Calculated properties

Compound  Theory  Specific interface energy γ_i [J/m²]
ScPt/6H-SiC(000-1)  r²SCAN  1.46
CuZn on ZnO(0001)  r²SCAN  1.11
Pt2Te3/ZnO(000-1)  r²SCAN  1.22
Pd2Si/Cd2SeTe(001)  r²SCAN  1.03
Mg2Au/Ge(111)  r²SCAN  0.67
Mo/c-BN(110)  r²SCAN  3.44
YAs on AlGaN2(000-1)  r²SCAN  1.91
Ho/CdTe(001)  r²SCAN  -1.80
Ti5Si3/BeTe(110)  r²SCAN  1.28
ScGa2/InGaAs2(001)  r²SCAN  0.29
Y5Ge3/Si(100)  r²SCAN  0.33
PtSi/BeTe(001)  r²SCAN  0.995
LuSi/Si(100), with Li segregation  r²SCAN  0.96
CuGa2 on diamond(110)  r²SCAN  3.64
CaAg/AlGaN2(000-1)  r²SCAN  1.25
W on BeTe(001)  r²SCAN  2.37